Computed values

VGaO2 (R-3m) | rMS-RPBEl (remark: doubtful: the cells may be in different spin or electronic states, so their differences needn't come from the stated change) | electronic density of states near the Fermi level (within about 0.2 eV): 0.709 states/eV per atom | Fermi velocity averaged over the Fermi surface: 3.070 10⁵ m/s